CsLiCl2 (P4/nmm, #129) was studied in r2SCAN+rVV10, where its calculated energy gap equals 5.92 eV.